Computed values

We ran HSE on C_{i} in Hf33.33O66.67 glass (at.%) (remark: this method missed its lab check; a learned potential made the glass; often inside a band) and found that its standard deviation over sites of the vertical charge transition level above the VBM, charge +2 to +3 is 0.27 eV.
We ran r²SCAN on SrCaTi2Ge2O10 in P21 (remark: signs depend on the cell's orientation) and found that its piezoelectric stress coefficient e14 is 0.41 C m⁻², its piezoelectric stress coefficient e16 is -0.23 C m⁻², its piezoelectric stress coefficient e21 is -0.05 C m⁻², its piezoelectric stress coefficient e22 is 0.04 C m⁻², its piezoelectric stress coefficient e23 is -0.12 C m⁻² and its piezoelectric stress coefficient e25 is 0.02 C m⁻².
When V_{N}^0 in inverse perovskite Ca3TlN (40 atoms per supercell) is calculated with GGA-PBEsol, the N(E) within ~0.4 eV of E_F is 0.701 states/eV per atom.
We ran r²SCAN+U on SnMoF6 in P-1 and found that its E_above_hull is 137 meV per atom, its theoretical density is 4.16 g cm⁻³ and its E_form (SOC) is -2.565 eV/atom.